DFT results

formula  space group  theory  remark  net magnetic moment [μB per formula unit]
monoclinic gallium tin iodide Ga$_2$SnI$_8$  #12  r²SCAN+rVV10  -  0.00
cubic dinickel orthosilicate  #227  PW91  other calculations of this phase find no net moment  4.00
orthorhombic hafnium titanium vanadium oxide HfTi$_2$VO$_8$  #44  r²SCAN  another spin order may be lower  1.00
V5ZnAl4  P4/mmm  r²SCAN  -  0.00
Ta2FeCoPt4  Cmmm  vdW-DF-cx  another spin order may be lower  3.35
hexagonal Co-Ag compound Co$_3$Ag  #187  LDA  another spin order may be lower  4.52
rhombohedral strontium nickel oxide Sr$_3$Ni$_2$O$_6$  #167  r²SCAN  -  2.00
delafossite copper(I) ferrite  -  HSE06  -  5.0